DFT results

With r²SCAN, we obtain for a Pb-on-Sn substitution (Pb_Sn) in Sn2CuLa8 in P-1, triclinic (1 in every 6 substituted) (remark: doubtful: the result may have an error that comes from the set-up or the analysis) a mean dopant–neighbour distance over the 11 closest atoms of 3.557 angstrom.